DFT results

When amorphous Si36Ca35Al29 oxide is calculated with r2SCAN+rVV10 (remark: a learned potential made the glass), the mass density (ρ) is 2.82 g/cc. When the (010) surface plane of Al<sub>3</sub>Au<sub>2</sub>Sr (C2/m) (outermost layer Al3Au2Sr, subsurface Al3Au2Sr) is calculated with r2SCAN, the surface energy γ is 1.07 J/m^2. When La<sub>5</sub>Si<sub>3</sub> (I4/mcm) is calculated with PBE0, the enthalpy of formation is -0.70 eV atom⁻¹. We ran r2SCAN on CoAsTe (P213) and found that its energy offset between the first and second valence bands is 0.33 eV. When FeNpO<sub>6</sub>Zn (P-31c) is calculated with HSE06, the max abs(m) in Fe atomic spheres is 4.08 μ_B. We ran r2SCAN on Au<sub>2</sub>CaZn<sub>3</sub> (C2/m) and found that its V<sub>zz</sub>(Ca) is 1.97 ×10²¹ V/m², its EFG asymmetry parameter η at the Ca site is 0.46, its unsigned quadrupole coupling constant (QCC) of Ca is 1.95 MHz and its frequency of the uppermost Ca NQR line is 0.408 MHz. When SrAcPd2 (Amm2) is calculated with r2SCAN, the electron occupation of the 6d subshell per actinium atom is 2.2, the barycentre of the filled part of the Ac 6d band referenced to the Fermi energy is -2.27 eV, the electron occupation of the 5f subshell per actinium atom is 0.3, the barycentre of the filled part of the Ac 5f band referenced to the Fermi energy is -2.35 eV, the electron occupation of the 4d subshell per palladium atom is 9.4 and the barycentre of the filled part of the Pd 4d band referenced to the Fermi energy is -3.02 eV. We ran OFR2 on CdCu<sub>7</sub> (Fm-3m) (under an applied pressure of 5 GPa) and found that its average DOS within approximately ±0.2 eV of the Fermi level is 0.306 states/eV per atom. When Br<sub>2</sub>I<sub>2</sub>Th (C2/m) is calculated with r2SCAN + spin-orbit coupling, the valence-band spin splitting is 0.00 meV, the k-linear spin-splitting coefficient of the valence band is 0.00 eV Å, the conduction-band spin splitting is 0.00 meV and the linear spin-splitting coefficient of the conduction band is 0.00 eV Å. When O on N's site next to Si on Ga's site in wurtzite GaN (P63mc) is calculated with r2SCAN, the (+2/0) defect level above the top of the valence band is 2.57 eV. We ran r2SCAN on CaPd<sub>3</sub>Si<sub>2</sub> (P6/mmm) and found that its reflectance at 450 nm is 44 %, its reflectance at 550 nm is 49 %, its reflectance at 633 nm is 55 % and its reflectance at 650 nm is 56 %. When Ru<sub>5</sub>Sc<sub>6</sub>Si (Cmmm) is calculated with r2SCAN, the unscreened intraband plasma energy is 4.46 eV, the lowest of the three principal unscreened plasma energies is 3.86 eV, the ħω of the lowest plasmon is 13.01 eV, the absorptance averaged over the solar spectrum in the opaque limit is 43 %, the T<sub>vis</sub> of a 10 nm film is 31 % and the hyperbolic bandwidth is 0.00 eV. We ran OFR2 on CoPd (P-6m2) and found that its calculated density is 10.68 g/cc and its density of states at the Fermi level is 0.94 per eV per atom. When PaO2F (P3m1) is calculated with r2SCAN, the E_above_hull is 58 meV/atom, the atomization energy per atom is 7.10 eV atom⁻¹, the calculated density is 8.18 g/cc and the formation energy E<sub>f</sub> calculated with spin–orbit coupling (SOC) is -3.890 eV atom⁻¹. We ran N12 on HgZn3STe3 (R3m) and found that its cell volume per atom is 27.5 A^3/atom. We ran r2SCAN + spin-orbit coupling on holes in BaSrZnAs2 (Cmc21) (remark: The undoped crystal's own electrons and holes change the coefficient by 10 μV/K or more up to 10¹⁸ per cm³ at 900 K, and the second set's often at heavier doping and lower temperature too. Those values hang on the gap, and on giving electrons and holes the same relaxation time. r2SCAN usually makes a gap too narrow. HSE06 gives these bands a gap of 1.08 eV) and found that its highest power factor normalised by the relaxation time at 300 K with a Seebeck coefficient of magnitude no less than 100 microvolts per K is 4.3 ×10¹⁰ W/(m K² s). When Ag3In2SbSe6 (P-3m1) is calculated with r2SCAN, the plasma frequency is 1.70 eV, the RMS Fermi velocity is 4.27 ×10⁵ m/s, the resistivity–mean free path product (ρλ) is 79.1 ×10⁻¹⁶ Ω m², the minimum unscreened plasma frequency is 0.87 eV, the maximum plasma energy ħω_p is 2.00 eV and the ρλ product along the best axis is 56.9 ×10⁻¹⁶ Ω m². When AgAu<sub>3</sub>Ca<sub>6</sub> (P2<sub>1</sub>/m) is calculated with r2SCAN, the Ca 3d projected DOS at the Fermi level (states/eV per Ca atom) is 0.55, the Ag 4d projected DOS at the Fermi level (states/eV per Ag atom) is 0.031 and the Au 5d projected DOS at the Fermi level (states/eV per Au atom) is 0.035. We ran r2SCAN on AuPdPt (P3m1) and found that its interband ε<sub>2</sub> at 3 eV is 9.6 and its interband ε<sub>2</sub> at 5 eV is 4.7. When Hg3Bi2P4 (P1) is calculated with r2SCAN+rVV10, the cell volume per atom is 25.1 A^3/atom. When Bi<sub>2</sub>MoO<sub>6</sub> (P2<sub>1</sub>/c) is calculated with HSE06+D3 (remark: D3 may have made this false), the enthalpy of formation is -1.58 eV atom⁻¹. We ran HSE06 + spin-orbit coupling on Ca<sub>5</sub>Ga<sub>2</sub>Sb<sub>6</sub> (Pbam) and found that its undoped conductivity σ along lattice vector c divided by scattering time τ at 300 K is 0.021 ×10¹⁸ per Ω m s, its undoped conductivity σ along lattice vector c divided by scattering time τ at 600 K is 1.1 ×10¹⁸ per Ω m s and its undoped conductivity σ along lattice vector c divided by scattering time τ at 900 K is 4.6 ×10¹⁸ per Ω m s. When AlMo<sub>2</sub>Ti (F-43m) is calculated with HSE06, the computed band-gap energy is 0.00 eV. We ran r2SCAN on wurtz-stannite Ag<sub>2</sub>GeHgS<sub>4</sub> and found that its magnetization M is 0.00 μB/atom.